Q: What does G0W0 from r2SCAN give for PbBiFeTiO6 (R3, No. 146) (start: r²SCAN)?
A: The r2SCAN+G0W0 band gap is 3.14 eV, the G0W0/r2SCAN lowest spin-allowed direct bandgap is 3.14 eV, the splitting between majority- and minority-spin conduction band minima in r²SCAN-based G0W0 is 0.00 eV and the quasiparticle spin splitting of the VB edge in r²SCAN-based G_0W_0 is 0.00 eV.